Al2TeSe2 (I41md, #109) by diffusion Monte Carlo on cohesion (with LDA's fixed nodes, against r2SCAN) → DMC correction to the cohesive energy 0.06 eV atom⁻¹
Be23Si5N22 (Pm, #6) by diffusion Monte Carlo on cohesion (with LDA's fixed nodes, against r2SCAN) → DMC correction to the cohesive energy -0.19 eV atom⁻¹
berlinite (aluminum phosphate) (P3121, #152) by diffusion Monte Carlo on cohesion (with LDA's fixed nodes, against r2SCAN) → DMC correction to the cohesive energy -0.02 eV atom⁻¹
Sr4N2IBr (R-3m, #166) by diffusion Monte Carlo on cohesion (with LDA's fixed nodes, against r2SCAN) → DMC correction to the cohesive energy -0.04 eV atom⁻¹
SrIBr2 (C2/m, #12) by diffusion Monte Carlo on cohesion (with LDA's fixed nodes, against r2SCAN+rVV10) → DMC correction to the cohesive energy -0.05 eV atom⁻¹
α-SrSiO3 (C2/c) by diffusion Monte Carlo on cohesion (with LDA's fixed nodes, against r2SCAN) → DMC correction to the cohesive energy -0.01 eV atom⁻¹